First-principles data

MoTlRbO4 (P2_1/m) / HSE06 / calculated minimum direct band gap: 4.42 eV / calculated SOC-corrected band gap: 4.01 eV / calculated SOC-corrected minimum direct gap: 4.20 eV
AuGaSSe (P63mc), on the lattice of InGaSSe / r²SCAN+D3(BJ) (remark: without LO-TO splitting) / highest phonon wavenumber at q = 0 (without LO–TO splitting): 298 cm⁻¹